Calculated properties

MS2 run on Al2Ga3Y in P-3m1 finished: volume of the conventional unit cell = 110.7 Å³, number of formula units Z = 1